First-principles data

| crystal | symmetry | theory | result |
|---|---|---|---|
| VFe4Pd | F-43m, cubic | r²SCAN | imaginary part of the dielectric constant due to interband transitions at 3 eV 17; imaginary part of the dielectric constant due to interband transitions at 5 eV 7.5 |
| LaRhCuAl5 | Imm2 | r²SCAN | imaginary part of the dielectric constant due to interband transitions at 0.5 eV 48; imaginary part of the dielectric constant due to interband transitions at 0.75 eV 44; imaginary part of the dielectric constant due to interband transitions at 1 eV 37; imaginary part of the dielectric constant due to interband transitions at 1.25 eV 23; imaginary part of the dielectric constant due to interband transitions at 1.5 eV 24; imaginary part of the dielectric constant due to interband transitions at 2 eV 24 |
| Sr2MgNi3As4 | P-4m2, tetragonal | r²SCAN | imaginary part of the dielectric constant due to interband transitions at 3 eV 10; imaginary part of the dielectric constant due to interband transitions at 5 eV 7.7 |
| Sc2RuPtGa4 | Amm2, orthorhombic | r²SCAN | imaginary part of the dielectric constant due to interband transitions at 3 eV 12; imaginary part of the dielectric constant due to interband transitions at 5 eV 9.6 |
| Ni2RuPt | P4/mmm, tetragonal | r²SCAN | imaginary part of the dielectric constant due to interband transitions at 0.5 eV 215; imaginary part of the dielectric constant due to interband transitions at 0.75 eV 155; imaginary part of the dielectric constant due to interband transitions at 1 eV 85; imaginary part of the dielectric constant due to interband transitions at 1.25 eV 59; imaginary part of the dielectric constant due to interband transitions at 1.5 eV 46; imaginary part of the dielectric constant due to interband transitions at 2 eV 26 |
| LaRhCuGaSn | P4/nmm, tetragonal | r²SCAN | imaginary part of the dielectric constant due to interband transitions at 3 eV 8.7; imaginary part of the dielectric constant due to interband transitions at 5 eV 6.9 |
| BaC8 | P6/mmm | r²SCAN | imaginary part of the dielectric constant due to interband transitions at 0.5 eV 55; imaginary part of the dielectric constant due to interband transitions at 0.75 eV 12; imaginary part of the dielectric constant due to interband transitions at 1 eV 7.1; imaginary part of the dielectric constant due to interband transitions at 1.25 eV 4.0; imaginary part of the dielectric constant due to interband transitions at 1.5 eV 5.4; imaginary part of the dielectric constant due to interband transitions at 2 eV 2.5 |
| ScTaPd14 | P4/mmm, tetragonal | r²SCAN | imaginary part of the dielectric constant due to interband transitions at 0.5 eV 84; imaginary part of the dielectric constant due to interband transitions at 0.75 eV 46; imaginary part of the dielectric constant due to interband transitions at 1 eV 35; imaginary part of the dielectric constant due to interband transitions at 1.25 eV 27; imaginary part of the dielectric constant due to interband transitions at 1.5 eV 24; imaginary part of the dielectric constant due to interband transitions at 2 eV 30 |
| ZrTi2In4 | I4/mmm, tetragonal | r²SCAN | imaginary part of the dielectric constant due to interband transitions at 0.5 eV 36; imaginary part of the dielectric constant due to interband transitions at 0.75 eV 29; imaginary part of the dielectric constant due to interband transitions at 1 eV 25; imaginary part of the dielectric constant due to interband transitions at 1.25 eV 22; imaginary part of the dielectric constant due to interband transitions at 1.5 eV 21; imaginary part of the dielectric constant due to interband transitions at 2 eV 19 |
| Sr2Rh3IrSn4 | P-4m2, tetragonal | r²SCAN | imaginary part of the dielectric constant due to interband transitions at 3 eV 7.4; imaginary part of the dielectric constant due to interband transitions at 5 eV 5.7 |
| YMg14Ga | P-6m2, hexagonal | r²SCAN | imaginary part of the dielectric constant due to interband transitions at 0.5 eV 170; imaginary part of the dielectric constant due to interband transitions at 0.75 eV 112; imaginary part of the dielectric constant due to interband transitions at 1 eV 73; imaginary part of the dielectric constant due to interband transitions at 1.25 eV 42; imaginary part of the dielectric constant due to interband transitions at 1.5 eV 27; imaginary part of the dielectric constant due to interband transitions at 2 eV 14 |
| SrPd2Au4 | I4/mmm, tetragonal | r²SCAN | imaginary part of the dielectric constant due to interband transitions at 0.5 eV 39; imaginary part of the dielectric constant due to interband transitions at 0.75 eV 46; imaginary part of the dielectric constant due to interband transitions at 1 eV 41; imaginary part of the dielectric constant due to interband transitions at 1.25 eV 33; imaginary part of the dielectric constant due to interband transitions at 1.5 eV 24; imaginary part of the dielectric constant due to interband transitions at 2 eV 18 |
| LaMgIn2 | Cmcm, orthorhombic | r²SCAN | imaginary part of the dielectric constant due to interband transitions at 0.5 eV 42; imaginary part of the dielectric constant due to interband transitions at 0.75 eV 34; imaginary part of the dielectric constant due to interband transitions at 1 eV 31; imaginary part of the dielectric constant due to interband transitions at 1.25 eV 33; imaginary part of the dielectric constant due to interband transitions at 1.5 eV 30; imaginary part of the dielectric constant due to interband transitions at 2 eV 22 |
| PdTi6N4 | Cmcm, orthorhombic | r²SCAN | imaginary part of the dielectric constant due to interband transitions at 3 eV 10; imaginary part of the dielectric constant due to interband transitions at 5 eV 8.2 |
| InSn2Sb | I-42d, tetragonal | r²SCAN+rVV10 | imaginary part of the dielectric constant due to interband transitions at 0.5 eV 4.5; imaginary part of the dielectric constant due to interband transitions at 0.75 eV 6.9; imaginary part of the dielectric constant due to interband transitions at 1 eV 18; imaginary part of the dielectric constant due to interband transitions at 1.25 eV 24; imaginary part of the dielectric constant due to interband transitions at 1.5 eV 19; imaginary part of the dielectric constant due to interband transitions at 2 eV 16 |
| ZrMnPt6 | P4/mmm, tetragonal | r²SCAN | imaginary part of the dielectric constant due to interband transitions at 3 eV 25; imaginary part of the dielectric constant due to interband transitions at 5 eV 8.2 |
| CuTeSe2 | Cm | r²SCAN+rVV10 | imaginary part of the dielectric constant due to interband transitions at 0.5 eV 13; imaginary part of the dielectric constant due to interband transitions at 0.75 eV 12; imaginary part of the dielectric constant due to interband transitions at 1 eV 12; imaginary part of the dielectric constant due to interband transitions at 1.25 eV 10; imaginary part of the dielectric constant due to interband transitions at 1.5 eV 13; imaginary part of the dielectric constant due to interband transitions at 2 eV 13 |
| RuIrGaAl | F-43m | r²SCAN | imaginary part of the dielectric constant due to interband transitions at 3 eV 12; imaginary part of the dielectric constant due to interband transitions at 5 eV 6.8 |
| YIn2F4 | I4/mmm, tetragonal | r²SCAN | imaginary part of the dielectric constant due to interband transitions at 0.5 eV 0.01; imaginary part of the dielectric constant due to interband transitions at 0.75 eV 3.5; imaginary part of the dielectric constant due to interband transitions at 1 eV 9.6; imaginary part of the dielectric constant due to interband transitions at 1.25 eV 7.6; imaginary part of the dielectric constant due to interband transitions at 1.5 eV 3.0; imaginary part of the dielectric constant due to interband transitions at 2 eV 1.1 |
| cubic Laves phase GdNi2 | - | r²SCAN | imaginary part of the dielectric constant due to interband transitions at 0.5 eV 52; imaginary part of the dielectric constant due to interband transitions at 0.75 eV 66; imaginary part of the dielectric constant due to interband transitions at 1 eV 54; imaginary part of the dielectric constant due to interband transitions at 1.25 eV 41; imaginary part of the dielectric constant due to interband transitions at 1.5 eV 39; imaginary part of the dielectric constant due to interband transitions at 2 eV 24 |
| CaAu8Sn3 | R3m, rhombohedral | r²SCAN | imaginary part of the dielectric constant due to interband transitions at 3 eV 13; imaginary part of the dielectric constant due to interband transitions at 5 eV 6.0 |
| La3YSe4 | Cmmm, orthorhombic | r²SCAN+rVV10 | imaginary part of the dielectric constant due to interband transitions at 3 eV 1.5; imaginary part of the dielectric constant due to interband transitions at 5 eV 6.7 |
| BaCa3Pt | Pmn2_1, orthorhombic | r²SCAN+rVV10 | imaginary part of the dielectric constant due to interband transitions at 0.5 eV 61; imaginary part of the dielectric constant due to interband transitions at 0.75 eV 43; imaginary part of the dielectric constant due to interband transitions at 1 eV 30; imaginary part of the dielectric constant due to interband transitions at 1.25 eV 22; imaginary part of the dielectric constant due to interband transitions at 1.5 eV 16; imaginary part of the dielectric constant due to interband transitions at 2 eV 7.6 |
| Ti5WC6 | C2/m | r²SCAN | imaginary part of the dielectric constant due to interband transitions at 3 eV 21; imaginary part of the dielectric constant due to interband transitions at 5 eV 11 |